Computed values

PBE gives hexagonal Au6Fe3In13Sr4 (No. 187) a unit cell volume of 627.6 Å³ and a number of formula units Z of 1.
PBEsol predicts that rhombohedral As4Ga2In3Sb (No. 160) has a unit cell volume (hexagonal axes) of 815.2 Å³ and a number of formula units Z of 3.
r2SCAN gives BaInTaO5 (C2/c) a unit cell volume of 501.5 Å³ and a number of formula units Z of 4.
r2SCAN predicts that tetragonal Ca3P4Y5 (No. 123) has a unit cell volume (12 atoms) of 353.8 Å³.
LDA predicts that orthorhombic RhRu7 (No. 42) has a unit cell volume (Z = 4) of 418.6 Å³.
PBEsol gives HfCoNiSi2 (C2/m) a unit cell volume (Z = 4) of 262.1 Å³ and a volume per atom of 13.10 Å³.
HISS gives hexagonal NiSn (No. 194) a unit cell volume of 66.49 Å³, a number of formula units Z of 2 and a volume per atom of 16.62 Å³.
r2SCAN gives Ca4SbBiO (I4mm) a unit cell volume of 365.4 Å³, a number of atoms in the cell of 14 and a volume per atom of 26.10 Å³.
PBEsol gives cubic PbS2 (No. 205) a unit cell volume (12 atoms) of 322.2 Å³ and a volume per atom of 26.85 Å³.
r2SCAN predicts that cubic F6GaLiTl2 (No. 225) has a unit cell volume of 552.8 Å³ and a number of formula units Z of 4.
PBEsol gives tetragonal Li3Se2TeTl (No. 123) a unit cell volume of 181.3 Å³ and a number of formula units Z of 1.
r2SCAN predicts that YScInN3 (P3m1) has a unit cell volume (6 atoms) of 77.46 Å³ and a volume per atom of 12.91 Å³.
r2SCAN predicts that trigonal Mo6Ta2Ti (No. 162) has a unit cell volume of 145.6 Å³, a number of formula units Z of 1 and a volume per atom of 16.18 Å³.
r2SCAN predicts that orthorhombic Al2NiPt5 (No. 55) has a unit cell volume of 226.9 Å³, a number of formula units Z of 2 and a volume per atom of 14.18 Å³.
PET-OMat-S (machine-learned potential) gives B20 PtAl (P213) a unit cell volume of 118.6 Å³ and a number of formula units Z of 4.
PBEsol gives monoclinic Mg2Pb2S2SeTe (No. 6) a unit cell volume of 246.0 Å³, a number of formula units Z of 1 and a volume per atom of 30.75 Å³.